First-principles data

## Ca2GaSbN4 [Pmn2_1, no. 31]
hybrid DFT (HSE06) results
calculated direct gap E_g^dir: 2.15 eV

## Rb2KCuF6 [Fm-3m, no. 225]
DFT (r2SCAN) results
calculated direct gap E_g^dir: 2.34 eV

## AuCrSe4 [P2/m, no. 10]
DFT (r2SCAN) results
calculated direct gap E_g^dir: 0.79 eV
calculated band gap including spin-orbit coupling: 0.18 eV

## AlTaO4 (aluminium tantalate) [Cmmm, no. 65]
hybrid DFT (HSE06) results
calculated direct gap E_g^dir: 3.49 eV
calculated band gap including spin-orbit coupling: 3.50 eV
calculated minimum direct band gap with spin-orbit coupling: 3.50 eV

## CsVBr3 [P6_3/mmc, no. 194]
hybrid DFT (HSE06) results
calculated direct gap E_g^dir: 4.17 eV

## Tl2GeTe5 [P4/mbm]
hybrid DFT (HSE06) results
calculated direct gap E_g^dir: 0.19 eV
expt.: band gap 0.17 eV (Seebeck curve shape)

## Ba2CdSe3 [Pnma, no. 62]
hybrid DFT (HSE06) results
calculated direct gap E_g^dir: 2.59 eV
calculated band gap including spin-orbit coupling: 2.47 eV
calculated minimum direct band gap with spin-orbit coupling: 2.47 eV

## BaMoON2 [C222_1, no. 20]
hybrid DFT (HSE06) results
calculated direct gap E_g^dir: 1.86 eV
calculated band gap including spin-orbit coupling: 1.85 eV

## Cs3Fe2Br8 [C2/m]
hybrid DFT (HSE06) results
calculated direct gap E_g^dir: 0.78 eV

## HfZrO4 (HZO) [P-4m2, no. 115]
GW (G0W0@r2SCAN) results
calculated direct gap E_g^dir: 6.46 eV
spectral weight of the quasiparticle peak at the VBM: 0.78
QP renormalization factor Z_CBM: 0.82
calculated band gap including spin-orbit coupling: 6.38 eV
calculated minimum direct band gap with spin-orbit coupling: 6.46 eV

## C6H2Cl4InN2S4 [Cmcm]
hybrid DFT (HSE06) results
calculated direct gap E_g^dir: 0.92 eV

## SrAuO2 [C2/m]
hybrid DFT (HSE06) results
calculated direct gap E_g^dir: 2.92 eV

## Na4SrSi2Te6 [C2, no. 5]
hybrid DFT (HSE06) results
calculated direct gap E_g^dir: 2.71 eV
calculated band gap including spin-orbit coupling: 2.50 eV
calculated minimum direct band gap with spin-orbit coupling: 2.62 eV

## Cd2Cr4TeS7 [R3m, no. 160]
hybrid DFT (HSE06) results
calculated direct gap E_g^dir: 1.79 eV

## V9O17 [P1, no. 1]
hybrid DFT (HSE06) results
calculated direct gap E_g^dir: 1.01 eV

## MgMnAs2O7 [P21/c]
hybrid DFT (HSE06) results
calculated direct gap E_g^dir: 3.67 eV

## GaVO4 [Cmcm]
DFT (r2SCAN) results
calculated direct gap E_g^dir: 3.61 eV

## Cu2AsO4 [P-1]
hybrid DFT (HSE06) results
calculated direct gap E_g^dir: 1.31 eV

## NiMn(PO4)2 [P2_1/m, no. 11]
r2SCAN+U results
calculated direct gap E_g^dir: 1.11 eV

## LaY7O12 [C2/c, no. 15]
hybrid DFT (HSE06) results
calculated direct gap E_g^dir: 5.61 eV
calculated band gap including spin-orbit coupling: 5.55 eV

## Tl3Tb2HoSe6 [C2/m, no. 12]
hybrid DFT (HSE06) results
remark: 4f levels left out
calculated direct gap E_g^dir: 2.22 eV
calculated band gap including spin-orbit coupling: 1.64 eV
calculated minimum direct band gap with spin-orbit coupling: 1.98 eV

## Sr3RuO6 [P21/c]
hybrid DFT (HSE06) results
calculated direct gap E_g^dir: 1.31 eV

## MgB2N2 [R-3m, no. 166]
DFT (r2SCAN) results
calculated direct gap E_g^dir: 4.81 eV

## K2Ag2GeBr6 [C2/m, no. 12]
hybrid DFT (HSE06) results
calculated direct gap E_g^dir: 2.77 eV
calculated band gap including spin-orbit coupling: 2.67 eV